Computed values

Within r²SCAN+rVV10, the trigonal HfSe2 (0001)/SiO2 (101) (P41212) interface is found to have a shortest distance across of 1.97 Å and an interface dipole of -1.62 eV.
CuSrSbS3 (Pbam) was studied in r2SCAN, where its electron density of states mass equals 1.0 m_e, its effective density of conduction states at 300 K equals 2.5e+19 per cm³, its distance to the next conduction band equals 0.05 eV, its hole mass equals 1.9 m_e, its hole density of states mass equals 2.1 m_e and its effective density of valence states at 300 K equals 7.8e+19 per cm³.
InLiGeF6 (P312) was studied in PET-MAD-S 1.6 (machine-learned potential), where its volume equals 15.2 Å³ per atom.
Within r2SCAN, Pd2LaSr (P21/m) is found to have a mean Bader charge (Sr) of 1.30 e, a mean Bader charge (La) of 1.40 e and a mean Bader charge (Pd) of -1.35 e.
Within r²SCAN+U, FeErO3 (Pnma) (at T = 600 K) is found to have a frequency below which heat is carried in 100 nm grains (50%) of 71 cm-1 and a frequency below which heat is carried in 100 nm grains (90%) of 348 cm-1.
Within r²SCAN+rVV10 with HSE06 band edges, rhombohedral Ni3S2 (10-11) deposited on orthorhombic PdP2O6 (210) (remark: this method failed a lab check: a barrier's change between two metals on one substrate) is found to have an electron barrier of 2.21 eV and a hole barrier of 1.74 eV.
Ti2SbS6 (C2/m) was studied in r²SCAN+rVV10, where its bulk modulus equals 38 GPa.
Within r2SCAN, In3Pt12Mo (P4/mmm) is found to have a mean Bader charge (Mo) of 1.31 e, a mean Bader charge (Pt) of -0.39 e and a mean Bader charge (In) of 1.12 e.